Q: What does MACE-MPA-0 (machine-learned potential) give for a neutral vacancy on the Ge sublattice (V<sub>Ge</sub>) (site 6 of 7) in Ge<sub>13</sub>C (space group I-4m2, tetragonal) (C-rich limit, 28-atom supercell)?
A: The energy of formation is 1.64 eV.